Crystal, Symmetry, Functional, Result
RuIr7, Fm-3m, r²SCAN, distance to the convex hull 6 meV per atom; crystal binding energy relative to isolated atoms 7.05 eV/atom; electronic density of states at the Fermi level N(EF) 0.83 per eV per atom; band value of the electronic specific heat coefficient 15.60 mJ/(mol K²); mass density 21.26 g/cm³; formation energy with SOC -0.032 eV/atom
Ni9PdPt2, P4/mmm, r²SCAN, distance to the convex hull 14 meV per atom; crystal binding energy relative to isolated atoms 4.83 eV/atom; electronic density of states at the Fermi level N(EF) 1.26 per eV per atom; band value of the electronic specific heat coefficient 35.8 mJ/(mol K²); mass density 11.97 g/cm³; formation energy with SOC -0.047 eV/atom
lanthanum tantalate (LaTaO4), C2/c, r²SCAN, Cv(50 K) 21.6 J/(mol K); Cv(100 K) 54.0 J/(mol K); Cv(200 K) 94.8 J/(mol K); Cv(298 K) 116.4 J/(mol K); Cv(600 K) 139.2 J/(mol K); Cv(1000 K) 145.8 J/(mol K)
Rh3Ag4, I4/mmm, PBEsol+DMFT, coefficient of the T-linear term in the electronic heat capacity 22.778 mJ/(mol K²)